Computed values

[DFT-PBEsol] VTaH (space group Cm, No. 8): unit cell volume (Z = 2) = 66.45 Å³, volume per atom = 11.07 Å³
[DFT-r2SCAN] IrCoSc8 (space group P-1, No. 2): unit cell volume = 213.1 Å³, number of formula units Z = 1, volume per atom = 21.31 Å³
[r2SCAN+rVV10] Rh2Si2Se (space group P2_1, No. 4): unit cell volume (Z = 16) = 1255 Å³, volume per atom = 15.69 Å³
[PET-OMat-S (machine-learned potential)] MoBaS4 (space group I4_1/a, No. 88): unit cell volume (Z = 4) = 698.3 Å³
[DFT-r2SCAN] Cr2CoTe4 (space group C2/m, No. 12): unit cell volume (14 atoms) = 324.6 Å³
[r2SCAN+D3(BJ)] ZrSeTe (space group P1, No. 1): unit cell volume = 341.4 Å³, number of atoms in the cell = 12
[r2SCAN+rVV10] Rb2H2TeSe (space group Pm, No. 6): unit cell volume (6 atoms) = 186.1 Å³
[DFT-PBEsol] NiPtCoMn (space group Pmmm, No. 47): unit cell volume (Z = 1) = 47.69 Å³
[r2SCAN+D3(BJ)] HgYNS (space group R-3m, No. 166): unit cell volume (hexagonal axes) = 473.6 Å³, number of atoms in the cell = 24
[r2SCAN+U] LiV4O10 (space group P1): unit cell volume (Z = 1) = 209.8 Å³
[PET-OMat-S (machine-learned potential)] MoTi4CAs4 (space group P3m1, No. 156): unit cell volume = 155.1 Å³, number of atoms in the cell = 10
[optPBE-vdW] Ti3Ru2Ga3 (space group P-62m): unit cell volume = 127.7 Å³, number of atoms in the cell = 8
[RPBE] Pt3RbCsS4 (space group Fmm2, No. 42) (remark: doubtful: it relaxed to a cell whose proportions differ from the given one's by over 8%): unit cell volume (Z = 4) = 1097 Å³
[r2SCAN+rVV10] Co3Ni2Cu (space group P4/mmm, No. 123): unit cell volume (6 atoms) = 64.30 Å³
[DFT-r2SCAN] Ag5Fe3Al2S10 (space group C222): unit cell volume = 840.8 Å³, number of formula units Z = 2
[DFT-HSE06] NbCoGa2 (space group P4/mmm): unit cell volume (Z = 1) = 56.78 Å³
[DFT-r2SCAN] Pt4Sr2As3 (space group I-4m2, No. 119): unit cell volume (18 atoms) = 372.4 Å³, volume per atom = 20.69 Å³
[r2SCAN+U] V2Li2Si2O9 (space group Pbcn, No. 60): unit cell volume (60 atoms) = 603.0 Å³
[r2SCAN+SOC] NbRhPtZn (space group I-4m2): unit cell volume = 119.1 Å³, number of atoms in the cell = 8, volume per atom = 14.88 Å³
[BLYP] ytterbium phosphate (YbPO4) (space group I4_1/amd, No. 141): unit cell volume (24 atoms) = 298.6 Å³
[PET-OMat-S (machine-learned potential)] Sn2ZrBa3O9 (space group P4/mmm, No. 123): unit cell volume = 223.0 Å³, number of atoms in the cell = 15
[DFT-r2SCAN] B2AsN (space group R3m, No. 160): unit cell volume (hexagonal axes) = 234.0 Å³, number of formula units Z = 6
[DFT-PBEsol] Cu4YLaSi4 (space group Cmmm, No. 65): unit cell volume (20 atoms) = 318.6 Å³, volume per atom = 15.93 Å³
[DFT-PBEsol] Tc2N (space group P63/mmc): unit cell volume = 65.76 Å³, number of formula units Z = 2, volume per atom = 10.96 Å³
[DFT-r2SCAN] CuPt2Mo (space group Cmmm, No. 65): unit cell volume (8 atoms) = 114.3 Å³
[DFT-PBEsol] SnAg2Ni5 (space group I4/mmm, No. 139): unit cell volume = 207.2 Å³, number of formula units Z = 2
[GFN1-xTB (tight binding)] Bi3AsSeTe5 (space group Cm, No. 8): unit cell volume (20 atoms) = 558.8 Å³
[DFT-PBEsol] Cd3SSe2 (space group P3m1, No. 156): unit cell volume (Z = 2) = 323.4 Å³
[DFT-r2SCAN] ZnPtCu3 (space group C2/c, No. 15): unit cell volume = 254.0 Å³, number of formula units Z = 4
[DFT-HSE06] Bi2O2Se (space group I4/mmm): unit cell volume = 184.0 Å³, number of atoms in the cell = 10
[r2SCAN+D3(BJ)] titanium diselenide (TiSe2) (space group R3m, No. 160): unit cell volume (hexagonal axes, 9 atoms) = 198.2 Å³
[r2SCAN+SOC] HfSc2In (space group P4/mmm, No. 123): unit cell volume = 90.95 Å³, number of formula units Z = 1, volume per atom = 22.74 Å³